Computed values

r²SCAN gives Ti₂IrN in R3̄m, rhombohedral an optical dielectric constant (real part, 633 nm) of -4.1 and an ε2 at 633 nm of 26.
r2SCAN+U gives Tl₂Ni₃F₈ in C2/m, monoclinic a volume per atom of 16 A^3/atom.
r2SCAN+rVV10 gives Bi₇Sb₃ in R3m, rhombohedral an imaginary part of the interband dielectric function at 3 eV of 9.3 and an imaginary part of the interband dielectric function at 5 eV of 3.4.
r2SCAN+rVV10 predicts that amorphous In47Zn30Zr23 oxide (remark: a learned potential made the glass; this method failed its lab check; its conductivities tend to be low) has a κAF(100 K) of 0.469 W/m-K, a κAF(150 K) of 0.622 W/m-K, a κAF(200 K) of 0.728 W/m-K, a κAF(250 K) of 0.800 W/m-K, a κAF(400 K) of 0.910 W/m-K and a κAF(500 K) of 0.942 W/m-K.
WC gives VRuCoSi₃ in R3m, rhombohedral ((0001) in-plane biaxial strain of +1%) a density of states N(E) averaged over approximately EF ± 0.2 eV of 0.756 states/eV per atom.
r2SCAN+rVV10 predicts that a (100) slab of LaSbTe in P4/nmm, tetragonal (a half layer of LaSbTe termination above LaSbTe) has a WF of 4.1 eV.
r2SCAN shifted to the HSE06 gap gives KHAs2O6 in P21/c a lowest photon energy with direct absorption coefficient α_dir ≥ 1 μm⁻¹ of 5.61 eV, a calculated absorption onset relative to the band gap of 0.48 eV, a lowest photon energy with direct absorption coefficient α_dir ≥ 10 μm⁻¹ of 6.34 eV, a direct absorption coefficient at 589 nm of 0.00 per μm and a maximum theoretical PV efficiency for a 0.5-micrometer-thick absorber (direct absorption only) of 0.0 %.
r2SCAN+U predicts that CaCrNpO₆ in P3̄1c, trigonal has an electric field gradient Vzz at Ca of -0.80 ×10²¹ V/m², an EFG asymmetry (Ca) of 0.00, a Ca NQCC (absolute value) of 0.787 MHz, a frequency of the uppermost Ca NQR line of 0.169 MHz, an electric field gradient Vzz at Cr of -0.031 ×10²¹ V/m² and an EFG asymmetry (Cr) of 0.00.
HSE06 gives FrIBr₂ in R3̄m, rhombohedral a calculated minimum direct band gap of 3.14 eV, a calculated E_gap with SO coupling of 2.64 eV and a calculated lowest direct bandgap including spin-orbit interaction of 2.93 eV.
HSE06 + SOC gives holes in BaZrWO6 in P-31c a max. power factor/τ (T = 300 K) of 7.6 ×10¹⁰ W/(m K² s), a max. power factor/τ (T = 600 K) of 15 ×10¹⁰ W/(m K² s) and a max. power factor/τ (T = 900 K) of 20 ×10¹⁰ W/(m K² s).
r2SCAN with HSE06 band edges predicts that an iron atom occupying a molybdenum lattice site (Fe_Mo) in BaMo₄O₈(PO₄)₂ in I4̄2m, tetragonal (remark: further charges may be stable) has a zero-phonon line (ZPL) for electron capture at q = 0 of 2.01 eV, a relaxation energy for electron capture in charge state 0 of 0.97 eV, a ⟨ħω⟩ (e⁻ capture, initial q = 0) of 66 meV, a HR factor S, lower limit (e⁻ capture, charge state 0) of 14.5, a classical energy barrier to non-radiative electron capture by the defect in charge state 0 of 0.28 eV and a photoluminescence peak energy for radiative recombination of a conduction-band electron with the defect in charge state 0 of 1.04 eV.
r²SCAN gives Ti₄RhPd in P4/mmm, tetragonal a distance between the nearest titanium and rhodium atoms of 2.68 Å and a distance between the nearest titanium and palladium atoms of 2.73 Å.
r2SCAN+rVV10 predicts that RbBaAg₂Te₄ in I4mm, tetragonal has an imaginary part of the interband dielectric function at 0.5 eV of 11, an imaginary part of the interband dielectric function at 0.75 eV of 3.2, an imaginary part of the interband dielectric function at 1 eV of 1.5, an imaginary part of the interband dielectric function at 1.25 eV of 0.82, an imaginary part of the interband dielectric function at 1.5 eV of 0.93 and an imaginary part of the interband dielectric function at 2 eV of 0.48.
r2SCAN+rVV10 with HSE06 band edges predicts that the α-cristobalite-type SiO₂(001)–Rh(111) interface has an n-type SBH of 3.76 eV.
r2SCAN+rVV10 with HSE06 band edges predicts that O on As's site in Ga4Sb3As in P-43m has a zero-phonon line (ZPL) for electron capture at q = +1 of 0.24 eV, a relaxation energy for electron capture in charge state +1 of 0.04 eV, a photoluminescence peak energy for radiative recombination of a conduction-band electron with the defect in charge state +1 of 0.20 eV and a FWHM at 300 K of the luminescence from electron capture by a centre of charge +1 of 0.10 eV.
MS-B86bl predicts that tantalum diarsenide (TaAs₂) in C2/m, monoclinic ((001) in-plane biaxial strain of -2%) has a calculated E_gap of 0.0 eV.
GW (G0W0@r2SCAN) predicts that ordered Mg₀.₄Cd₀.₂Zn₀.₄Se in R3m, rhombohedral ((0001) in-plane biaxial strain of +1%) has a calculated direct band gap of 2.426 eV.
r2SCAN+U predicts that Fr₂CrF₅ in P4/mmm, tetragonal has a m* of holes parallel to the (001) plane of 14 mₑ and a hole eff. mass (c direction) of 21 mₑ.
r²SCAN gives LaAu2InGe in P4/nmm a R(450 nm) of 50 %, a R(550 nm) of 52 %, a R(633 nm) of 50 % and a R(650 nm) of 50 %.
r²SCAN predicts that a (100) slab of TiGeO₄ in Cmmm, orthorhombic has an E_surf of 0.8 J/m^2.
HSE06 gives Au₅ZnGa in Cmcm, orthorhombic a calculated E_gap of 0.0 eV.
r2SCAN+rVV10 predicts that CuGaSnSe₄ in I4̄, tetragonal has a formation energy relative to the convex hull of 12 meV per atom, a cohesion energy of 3.56 eV atom⁻¹, a theoretical density of 5.49 g/cm³ and an energy of formation including the spin-orbit interaction of -0.496 eV atom⁻¹. Experiment gives CuGaSnSe4 (tetragonal) a density of 5.49 g/cm³ (directly measured).
HSE06 gives Ge₃STe₂ in Cm, monoclinic a me* of 0.19 mₑ.
r2SCAN+rVV10 gives VSeI in I4̄m2, tetragonal a magnetization M of 0.0 μB/atom.